Compound; Space group; Theory; RPA correction to the energy difference E − E_start [meV per atom]; E_RPA − E_RPA(start) [meV per atom]
cubic scandium fluoride (ScF3); Pm-3m; the RPA on two polymorphs; 0.0; 0.0